Computed values

Q: What does PBEsol give for Cs2Se (space group Fdd2)?
A: The cell volume V is 1098 Å³ and the number of formula units Z is 8.

Q: What does r2SCAN give for zincblende Si0.5Sn0.5?
A: The unit-cell volume is 217.5 Å³ and the number of atoms in the cell is 8.

Q: What does r2SCAN+SOC give for GaMg2AuCa (space group Fmm2)?
A: The unit cell volume is 445.9 Å³ and the number of formula units Z is 4.

Q: What does PBEsol give for In6NSb5 (space group Pmm2)?
A: The cell volume is 366.8 Å³ and the number of atoms in the cell is 12.

Q: What does vdW-DF-cx give for YSiF (space group Cmcm)?
A: The cell volume is 195.5 Å³ and the number of atoms in the cell is 12.

Task: estimate the PBEsol result for Zn2SSe (space group R3m).
Answer: volume of the unit cell (hexagonal axes) 249.5 Å³ and number of formula units Z 3

Task: estimate the PBEsol result for CoBaF6 (space group R-3m) (remark: doubtful).
Answer: unit-cell volume (hexagonal axes, Z = 3) 319.8 Å³ and volume per atom 13.32 Å³

Q: What does r2SCAN give for SnMg8 (space group Cmcm)?
A: The volume of the unit cell (Z = 4) is 812.9 Å³ and the volume per atom is 22.58 Å³.

Task: estimate the PET-MAD-S 1.6 (machine-learned potential) result for AgPt3 (space group P-6m2).
Answer: volume of the unit cell 63.32 Å³ and number of formula units Z 1

Q: What does PBEsol give for GaZnY2 (space group P4/mmm)?
A: The volume of the conventional unit cell (Z = 1) is 87.52 Å³.

Q: What does LDA give for ordered SrZr0.5Ti0.5O3 (space group P4/mmm)?
A: The cell volume V is 127.3 Å³ and the number of atoms in the cell is 10.

Task: estimate the r2SCAN+rVV10 result for Y5LiSe8 (space group F-43m).
Answer: cell volume 1613 Å³, number of atoms in the cell 56 and volume per atom 28.81 Å³